Within r²SCAN, Fe1 Ir5 (space group No. 189) is found to have a normalized volume derivative of the magnetic moment, (V/M)(dM/dV) of 0.75 and a bulk modulus of 325 GPa.
Pd4 Pt5 Rh1 (space group No. 123) was studied in r²SCAN, where its normalized volume derivative of the magnetic moment, (V/M)(dM/dV) equals 6.29 and its bulk modulus equals 224 GPa.
Bi1 In1 La4 (space group No. 15) was studied in r²SCAN, where its normalized volume derivative of the magnetic moment, (V/M)(dM/dV) equals 4.31 and its bulk modulus equals 37.4 GPa.
Within r²SCAN, CrSnSeF2 (space group P4/mmm) is found to have a normalized volume derivative of the magnetic moment, (V/M)(dM/dV) of 0.02 and a bulk modulus of 54.5 GPa.
Au4 Mg3 Ti1 (space group No. 47) was studied in r²SCAN, where its normalized volume derivative of the magnetic moment, (V/M)(dM/dV) equals 0.58 and its bulk modulus equals 102 GPa.
C1 Fe1 Mn2 Ta1 (space group No. 123) was studied in r²SCAN, where its normalized volume derivative of the magnetic moment, (V/M)(dM/dV) equals 2.95 and its bulk modulus equals 217 GPa.
Hf2 Rh1 Ti1 (space group No. 123) was studied in r²SCAN, where its normalized volume derivative of the magnetic moment, (V/M)(dM/dV) equals 1.02 and its bulk modulus equals 142 GPa.
As1 Co2 Ge1 Sr1 (space group No. 107) was studied in r²SCAN, where its normalized volume derivative of the magnetic moment, (V/M)(dM/dV) equals 1.93 and its bulk modulus equals 64.3 GPa.
Within r²SCAN, SrFe2PN (space group Cmcm) is found to have a normalized volume derivative of the magnetic moment, (V/M)(dM/dV) of 0.77 and a bulk modulus of 107 GPa.
Within r²SCAN, Mn6FeSnN2 (space group P4/mmm) is found to have a normalized volume derivative of the magnetic moment, (V/M)(dM/dV) of 0.62 and a bulk modulus of 126 GPa.
Within r²SCAN, Mg1 Se8 V4 (space group No. 12) is found to have a normalized volume derivative of the magnetic moment, (V/M)(dM/dV) of 0.23 and a bulk modulus of 45.5 GPa.
Fe5 Zn1 (space group No. 65) was studied in r²SCAN, where its normalized volume derivative of the magnetic moment, (V/M)(dM/dV) equals 0.59 and its bulk modulus equals 159 GPa.
Al3 Ir2 Mn1 (space group No. 123) was studied in r²SCAN, where its normalized volume derivative of the magnetic moment, (V/M)(dM/dV) equals 1.57 and its bulk modulus equals 166 GPa.
Within r2SCAN+U, MgMnAsO6 (space group P-31c) is found to have a normalized volume derivative of the magnetic moment, (V/M)(dM/dV) of 0.43 and a bulk modulus of 139 GPa.
Within r²SCAN, Ni1 Rh1 Si2 Y1 (space group No. 119) is found to have a normalized volume derivative of the magnetic moment, (V/M)(dM/dV) of 2.44 and a bulk modulus of 152 GPa.
TiMn2Co5 (space group I4/mmm) was studied in r²SCAN, where its normalized volume derivative of the magnetic moment, (V/M)(dM/dV) equals 0.98 and its bulk modulus equals 152 GPa.
Tb (space group No. 194) was studied in r²SCAN (remark: 4f moments left out), where its normalized volume derivative of the magnetic moment, (V/M)(dM/dV) equals 1.52 and its bulk modulus equals 38.5 GPa. Measurements on Tb (α, close-packed hexagonal, P63/mmc) find a bulk modulus of 38.7 GPa (300 K).
Co2 In1 La8 (space group No. 12) was studied in r²SCAN, where its normalized volume derivative of the magnetic moment, (V/M)(dM/dV) equals 2.46 and its bulk modulus equals 31.4 GPa.
Ba6PdAu (space group P-31c) was studied in r²SCAN, where its normalized volume derivative of the magnetic moment, (V/M)(dM/dV) equals -0.16 and its bulk modulus equals 13.1 GPa.
Within r²SCAN, As1 Cr1 (space group No. 194) is found to have a normalized volume derivative of the magnetic moment, (V/M)(dM/dV) of 0.79 and a bulk modulus of 103 GPa.
Ga1 Pt2 Ti3 (space group No. 123) was studied in r²SCAN, where its normalized volume derivative of the magnetic moment, (V/M)(dM/dV) equals 1.26 and its bulk modulus equals 168 GPa.
Mn3 Ru1 Ta2 (space group No. 194) was studied in r²SCAN, where its normalized volume derivative of the magnetic moment, (V/M)(dM/dV) equals 2.22 and its bulk modulus equals 176 GPa.
Within r²SCAN, Co1 Ir1 Pt1 Ti1 (space group No. 47) is found to have a normalized volume derivative of the magnetic moment, (V/M)(dM/dV) of 1.40 and a bulk modulus of 241 GPa.
Mn8Si2B3 (space group Pmmn) was studied in r²SCAN, where its normalized volume derivative of the magnetic moment, (V/M)(dM/dV) equals 1.10 and its bulk modulus equals 152 GPa.